First-principles data

With rVV10, we obtain for VMoS4 (space group C2/m) a mean distance from the Mo site to its 6 nearest neighbours of 2.424 Å.